When Mg3HgSe4 in Pmn21 is calculated with r2SCAN+rVV10, the isochoric specific heat at 298 K is 0.315 J/(g K).
We ran r²SCAN on Sm(SeO$_{3}$)Cl in Pnma, no. 62 and found that its isochoric specific heat at 298 K is 0.388 J/(g K).
We ran r2SCAN+rVV10 on Cs$_{2}$Hg$_{3}$Se$_{4}$ in Ibam, no. 72 and found that its isochoric specific heat at 298 K is 0.185 J/(g K).
We ran r²SCAN on Y$_{3}$CuSiSe$_{7}$ in P6$_{3}$, no. 173 and found that its isochoric specific heat at 298 K is 0.309 J/(g K).
When Fe2Se3S in Pm is calculated with r²SCAN, the isochoric specific heat at 298 K is 0.349 J/(g K).
We ran r2SCAN+rVV10 on EuBr2 in P4/n and found that its isochoric specific heat at 298 K is 0.235 J/(g K).
When ordered Ga$_{0.25}$Al$_{1.75}$O$_{3}$ in R-3, no. 148 is calculated with r²SCAN, the isochoric specific heat at 298 K is 0.712 J/(g K).
When zirconium disulphide (ZrS$_{2}$) in Fd-3m, no. 227 is calculated with r²SCAN, the isochoric specific heat at 298 K is 0.436 J/(g K).
We ran r²SCAN on MnV2Se4 in C2/m and found that its isochoric specific heat at 298 K is 0.347 J/(g K).
When Sr$_{3}$Pd$_{2}$O$_{6}$ in C2/c, no. 15 is calculated with r²SCAN, the isochoric specific heat at 298 K is 0.393 J/(g K).
We ran r2SCAN+rVV10 on CO2 in P42/mnm and found that its isochoric specific heat at 298 K is 1.11 J/(g K).
When MnIn$_{2}$F$_{6}$ in P-1, no. 2 is calculated with r2SCAN+U, the isochoric specific heat at 298 K is 0.501 J/(g K).
When ordered SrSe$_{0.25}$S$_{0.75}$ in C2/m, no. 12 is calculated with r2SCAN+rVV10, the isochoric specific heat at 298 K is 0.361 J/(g K).
We ran r2SCAN+rVV10 on BaSr$_{2}$CaTe$_{4}$ in P2/m, no. 10 and found that its isochoric specific heat at 298 K is 0.226 J/(g K).
When molybdenum(IV) oxide (MoO$_{2}$) in R3m, no. 160 is calculated with r2SCAN+U+rVV10, the isochoric specific heat at 298 K is 0.394 J/(g K).
When RbSmSe2 in R-3m is calculated with r2SCAN+rVV10, the isochoric specific heat at 298 K is 0.247 J/(g K).
We ran r²SCAN on Ca$_{3}$ZnGe$_{5}$O$_{14}$ in P321, no. 150 and found that its isochoric specific heat at 298 K is 0.553 J/(g K).
When LiInSi2O6 in C2/c is calculated with r²SCAN, the isochoric specific heat at 298 K is 0.601 J/(g K).
We ran r²SCAN on TaNiGa in F-43m, no. 216 and found that its isochoric specific heat at 298 K is 0.223 J/(g K).
When CrLaO₄ in I4₁/amd is calculated with r2SCAN+U, the isochoric specific heat at 298 K is 0.449 J/(g K).
We ran r²SCAN on beta-K2SO4-type Cs2SeO4 in Pnma and found that its isochoric specific heat at 298 K is 0.343 J/(g K).
When Cs$_{2}$S$_{2}$O$_{3}$·H$_{2}$O in C2/m, no. 12 is calculated with r²SCAN, the isochoric specific heat at 298 K is 0.437 J/(g K).
We ran r2SCAN+rVV10 on GeTe2 in I-42d and found that its isochoric specific heat at 298 K is 0.219 J/(g K).
When Cs$_{4}$Ga$_{2}$Se$_{5}$ in P-1, no. 2 is calculated with r2SCAN+rVV10, the isochoric specific heat at 298 K is 0.249 J/(g K).